Formula	Symmetry	Method	Energy above the convex hull [meV per atom]	Energy of cohesion [eV/atom]	Density of states at the Fermi energy [per eV per atom]	Band-structure Sommerfeld coefficient γ_band [mJ/(mol K²)]	Calculated density [g/cm3]
Ca2Pd3ZnGe4	P-4m2	DFT (r2SCAN)	43	3.96	0.41	9.7	6.67